We ran r2SCAN on intermetallic MnAu8Zn2 in C2/m, #12 and found that its abs(CQ) for Zn is 5.84 MHz and its highest NQR transition frequency for Zn is 1.64 MHz.

When bixbyite alumina in Ia-3, #206 is calculated with r2SCAN, the clamped-ion dielectric permittivity ε(∞) is 3.04, the ionic part of the relative permittivity is 6.49, the refr. index is 1.74, the Δn is 0.000, the reflectance in the transparent region below the gap is 0.073 and the electronic dipole polarizability is 4.23 Å³ per formula unit. Measurements on Al2O3 (phase not stated) find an electronic permittivity of 3.1 (from n squared), a refractive index of 1.7 (mean value over 0.22-4.5 um) and a size of the birefringence of 0.008.

We ran HSE06 on C14H8Cl4K2O5 in C2/c and found that its computed bandgap in the monolayer limit is 4.76 eV.

When AlGeSe3 in P-31m (at 300 K) is calculated with r2SCAN+rVV10, the frequency at 50% cumulative lattice thermal conductivity for 100 nm grains is 54 cm^-1 and the frequency at 90% cumulative lattice thermal conductivity for 100 nm grains is 102 cm^-1.

When the nickel gold oxide NiAu2O2 in R-3m, #166 is calculated with r2SCAN, the magnetic moment per atom is 0.15 μ_B/atom.

We ran PBEsol on RbZnInCl6 in P312 (on the lattice of CsZnInCl6) and found that its compression modulus is 13 GPa.

When trigonal Ge2As2Te5(0001) on tetragonal Y2Ge2O7(100) is calculated with r2SCAN+rVV10 with HSE06 band edges, the ΔEv (Ge2As2Te5 relative to Y2Ge2O7) is 4.33 eV and the ΔEc (Ge2As2Te5 relative to Y2Ge2O7) is -1.04 eV.

We ran r2SCAN + SOC on intermetallic Hf2CoPd in C2/m, #12 and found that its Co orbital moment for magnetization along the b axis is 0.032 μ_B.

When LaSeS in P4/nmm, #129 is calculated with r2SCAN, the lanthanum electric field gradient (Vzz) is -3.19 ×10²¹ V/m², the ηQ(La) is 0.00, the abs(CQ) for La is 15.9 MHz, the highest NQR transition frequency for La is 3.40 MHz, the selenium electric field gradient (Vzz) is -24.2 ×10²¹ V/m² and the ηQ(Se) is 0.00.

We ran r2SCAN on the lanthanum rhodium silicide La4RhSi3 in Pmm2, #25 and found that its rhodium electric field gradient (Vzz) is -7.34 ×10²¹ V/m² and its ηQ(Rh) is 0.59.

When L21 TaNi2Al is calculated with PBEsol+DMFT, the largest lasting magnetic moment of any d shell in the paramagnetic regime is 0.059 μ_B, the largest unscreened (instantaneous) d-shell local moment is 1.019 μ_B and the quasiparticle mass renormalization is 1.193.

When intermetallic YScAuIn in F-43m, #216 is calculated with r2SCAN, the real part of the dielectric constant at a wavelength of 633 nm is 2.6 and the imaginary part of the dielectric function at 633 nm is 13.